{"formula": "PtGe2", "sg": "Fm-3m, No. 225", "xc": "LDA", "lowest zone-center optical phonon frequency (negative if imaginary) [cm-1]": 168.1}